At the r2SCAN level, cubic MnNiCuGa [F-43m] shows a convex hull distance ΔE_hull of 41 meV/atom, an energy of cohesion of 3.90 eV per atom, a total DOS at the Fermi energy of 0.43 per eV per atom, a band-structure Sommerfeld coefficient γ_band of 4.04 mJ/(mol K²) and a volumetric mass density of 8.25 g/cc.
At the r2SCAN level, orthorhombic TaW [Cmme] shows a minimum optical phonon frequency ω_min at the Γ point (imaginary modes negative) of 92.31 cm⁻¹, an average linear CTE at 300 K of 5.192 ×10⁻⁶ K⁻¹, a Grüneisen parameter at 300 K of 1.652, a molar heat capacity at constant pressure and 300 K of 49.04 J/(mol K) and a standard entropy at 298.15 K of 70.42 J/(mol K).
According to PET-OMAD-S (machine-learned potential), cubic Ba2ScHfO6 [Fm-3m] has a minimum optical phonon frequency ω_min at the Γ point (imaginary modes negative) of 62.14 cm⁻¹, an average linear CTE at 300 K of 7.942 ×10⁻⁶ K⁻¹, a Grüneisen parameter at 300 K of 1.328, a molar heat capacity at constant pressure and 300 K of 216.1 J/(mol K) and a standard entropy at 298.15 K of 270.2 J/(mol K).
According to r2SCAN, monoclinic Ba4Rh3C5 [C2/m] has a convex hull distance ΔE_hull of 0.0 meV/atom, an energy of cohesion of 5.42 eV per atom, a total DOS at the Fermi energy of 0.37 per eV per atom, a band-structure Sommerfeld coefficient γ_band of 10.4 mJ/(mol K²) and a volumetric mass density of 5.96 g/cc.
According to PBEsol+DMFT, PdCo3B2 [Fmm2] has a γ of 36.000 mJ/(mol K²).
According to r2SCAN, ZrTiNi2Cu2Al2 [P-4m2] has a convex hull distance ΔE_hull of 20 meV/atom, an energy of cohesion of 4.83 eV per atom, a total DOS at the Fermi energy of 0.45 per eV per atom, a band-structure Sommerfeld coefficient γ_band of 8.40 mJ/(mol K²) and a volumetric mass density of 6.63 g/cc.
At the r2SCAN level, rhombohedral Ca2Cu15Ga2 [R-3m] shows a convex hull distance ΔE_hull of 37 meV/atom, an energy of cohesion of 3.69 eV per atom, a total DOS at the Fermi energy of 0.38 per eV per atom, a band-structure Sommerfeld coefficient γ_band of 16.9 mJ/(mol K²) and a volumetric mass density of 7.40 g/cc.
At the PBEsol+DMFT level, tetragonal RhAl [P4/mmm] shows a γ of 1.180 mJ/(mol K²).
According to r²SCAN, harmonic, at constant volume, orthorhombic CsK2Fe8Te8 [Immm] has a lattice specific heat at 298 K in the harmonic approximation (r2SCAN) of 456 J/(mol K).
According to PBEsol+DMFT, the (10-10) surface of WCo4Al [P-3m1] (4.0 Å film) has a γ of 81.66 mJ/(mol K²).
At the r2SCAN level, orthorhombic Ca3Pd3Ga8 [Immm] shows a convex hull distance ΔE_hull of 16 meV/atom, an energy of cohesion of 3.60 eV per atom, a total DOS at the Fermi energy of 0.28 per eV per atom, a band-structure Sommerfeld coefficient γ_band of 9.4 mJ/(mol K²) and a volumetric mass density of 6.36 g/cc.
According to r2SCAN, AuSn2 with 3/8 of the Au sublattice occupied by Cu and 8/16 of the Sn sublattice by Al (remark: it fails the test of stability) has a relative volume of formation of 5.32 %, a heat of formation (ΔH_form) of -0.0911 eV/atom and a decomposition energy (compound minus competing phases) of 0.1875 eV/atom.